Simulation summary

GGA-PBE gives SnP₂S₆ [R3] a cell volume (hexagonal axes) of 736.8 Å³ and a number of formula units Z of 3.
r²SCAN gives YSc4Se5 [Immm] a volume of the conventional unit cell of 422.0 Å³ and a number of atoms in the cell of 20.
r²SCAN predicts that Zn₄Si₄Bi₆SbP [P1] has a unit cell volume of 454.0 Å³ and a number of formula units Z of 1.
r²SCAN+rVV10 gives Y4C2SeI2 [P-3m1] a conventional cell volume (9 atoms) of 213.9 Å³.
r²SCAN gives Nb₄Ta₃ [I4/mmm] a unit cell volume (14 atoms) of 252.3 Å³.
r²SCAN predicts that TiWGe [P-62m] has a conventional cell volume (9 atoms) of 141.2 Å³.
r²SCAN predicts that Al₂Ru [Fddd] has a unit cell volume of 329.9 Å³, a number of atoms in the cell of 24 and a volume per atom of 13.74 Å³.
r²SCAN gives Ni₄CuCa₂Sr₄O₁₅ [C2] a unit cell volume of 627.1 Å³, a number of formula units Z of 2 and a volume per atom of 12.06 Å³.
r²SCAN gives Pd₃VSc₂ [P2/m] a unit cell volume of 101.3 Å³ and a number of formula units Z of 1.
r²SCAN gives Ga₄Pd₂RuLa [R-3m] a volume of the conventional unit cell (hexagonal axes, 24 atoms) of 426.0 Å³.
PW91 gives W2CoAl5 [P4/mmm] a conventional cell volume of 117.9 Å³, a number of atoms in the cell of 8 and a volume per atom of 14.74 Å³.
GGA-PBEsol gives CeK₂CsCl₆ [R3] a unit-cell volume (hexagonal axes) of 1085 Å³ and a number of formula units Z of 3.